Simulation summary

| Formula | Symmetry | Functional | Result |
|---|---|---|---|
| FrCrF6 | C2/m | r²SCAN+U | unsigned on-site spin magnetic moment (Cr, w/ SOC) 0.87 Bohr magnetons; net spin moment μS from a spin-orbit calculation 1.00 μB per formula unit |
| Cr2MnCo | F-43m | r2SCAN | average QTAIM charge of Cr 0.26 e; average QTAIM charge of Mn 0.16 e; average QTAIM charge of Co -0.68 e |